Simulation summary

1. tetragonal BeGe₅Sb₂ (P4̄m2, no. 115): r2SCAN net magnetic moment 0.0 μB/atom
2. rhombohedral Mn₂InCr₃Se₈ (R3̄m, no. 166): r2SCAN net magnetic moment 1.4 μB/atom
3. Co5Pd (P4/mmm), +1.5% biaxial strain in the (110) plane: PBEsol net magnetic moment 1.4 μB/atom
4. monoclinic NaPdNpSe₃ (P2₁/m, no. 11): r²SCAN+rVV10 net magnetic moment 0.0 μB/atom